crystal  symmetry  functional  result
Ag2PdBa2  No. 12  r²SCAN  C_abs/V of a small sphere in water (400–700 nm) 27 μm²/μm³; C_abs/V of a small sphere in water (700–1350 nm) 9.1 μm²/μm³
Sn2PO4Cl  No. 2  r²SCAN+rVV10  total magnetic moment per atom 0.00 μB per atom